[HSE06 hybrid DFT] In1 Se1 Te1 Y1 [R3m, rhombohedral]: calculated minimum direct band gap = 2.10 eV, bandgap calculated with spin–orbit coupling (SOC) = 0.77 eV, calculated direct gap E_g,dir with spin-orbit coupling included = 2.02 eV
[HSE06 hybrid DFT] calcium lutetium zirconium nitride CaLu4ZrN6 [C2/m, monoclinic]: calculated minimum direct band gap = 1.69 eV, bandgap calculated with spin–orbit coupling (SOC) = 0.95 eV
[HSE06 hybrid DFT] Sr8As5I [I-4]: calculated minimum direct band gap = 2.13 eV, bandgap calculated with spin–orbit coupling (SOC) = 2.04 eV, calculated direct gap E_g,dir with spin-orbit coupling included = 2.04 eV
[HSE06 hybrid DFT] C30H30O4 [P-1]: calculated minimum direct band gap = 1.80 eV, bandgap calculated with spin–orbit coupling (SOC) = 1.75 eV